Calculated properties

CoBe2Al in Fm-3m was studied in DFT (r2SCAN), where its unit cell volume equals 155.4 Å³ and its number of atoms in the cell equals 16.
SrMg5SbAs3 in P3m1 was studied in r²SCAN+rVV10, where its unit cell volume (10 atoms) equals 241.1 Å³.
W4Ni3 in Fmm2 was studied in EAM (force field) (remark: doubtful: it relaxed to a cell whose proportions differ from the given one's by over 8%), where its unit-cell volume equals 404.0 Å³ and its number of formula units Z equals 4.
Within DFT (r2SCAN), Sc4IrAl12 in Im-3m is found to have a unit cell volume of 586.2 Å³ and a number of atoms in the cell of 34.
Within PET-OMAD-S (machine-learned potential), Nb3Mo2 in Fmmm is found to have a unit cell volume (20 atoms) of 330.9 Å³.
MgAl2Se4 in P-42m was studied in DFT (LDA), where its cell volume equals 167.9 Å³ and its number of formula units Z equals 1.
Within r²SCAN+rVV10, Rb4Br3Cl in Pm-3m is found to have a unit cell volume (8 atoms) of 311.7 Å³ and a volume per atom of 38.96 Å³.
Within r²SCAN+U+rVV10, CsCu5O3 in P-3m1 is found to have a cell volume of 594.4 Å³ and a number of atoms in the cell of 36.
Within r²SCAN+rVV10, YAlO3 in Imma is found to have a unit cell volume of 200.8 Å³ and a number of atoms in the cell of 20.
Within PET-OMAD-S (machine-learned potential), TiSnSe4 in Imma is found to have a unit cell volume (24 atoms) of 574.2 Å³.
AgTe2F11 in Ima2 was studied in DFT (r2SCAN), where its cell volume equals 953.7 Å³ and its number of formula units Z equals 4.
SbAl in Pmmn was studied in DFT (r2SCAN) (remark: doubtful: it relaxed to a cell whose proportions differ from the given one's by over 8%), where its volume of the unit cell (4 atoms) equals 103.3 Å³.
Mg2Nb2C in P-3m1 was studied in DFT (r2SCAN), where its conventional cell volume (5 atoms) equals 86.15 Å³.
Within hybrid DFT (HSE06), SnPAsO6 in P312 is found to have a unit cell volume (Z = 1) of 104.7 Å³ and a volume per atom of 11.63 Å³.
zinc blende CdSe was studied in DFT (PBEsol), where its unit cell volume (8 atoms) equals 224.3 Å³ and its volume per atom equals 28.04 Å³.
PtPd4 in I4/m was studied in EAM (force field), where its volume of the unit cell equals 146.0 Å³ and its number of formula units Z equals 2.